Simulation summary

* chalcopyrite BeSiAs2 (I-42d), interstitial Be: r²SCAN with HSE06 band edges unpaired-spin count for q = +2 0.00, unpaired-spin count for q = +1 1, unpaired-spin count for q = 0 0.00
* Ca3B2N4 (Pnnm), Be(B) defect, site 8h at 0.24 0.0 0.26: r²SCAN with HSE06 band edges (remark: further charges may be stable) unpaired-spin count for q = 0 1, unpaired-spin count for q = -1 0.00